First-principles data

compound & symmetry & theory & computed VBM–CBM gap [eV] \\
\hline
TlCrGe2Cl8 & P-3 & HSE06 & 3.07 \\